First-principles data

LuW<sub>2</sub>Mo (P4/nmm, tetragonal); r2SCAN; volume of the unit cell (Z = 2): 147.4 Å³; volume per atom: 18.43 Å³